Calculated properties

crystal, symmetry, theory, magnetic moment [μB/formula unit]
CrOsAs4, P2/m, r²SCAN, 0.00
NaCa(BF4)(SO4), I-4m2, r2SCAN+rVV10, 0.00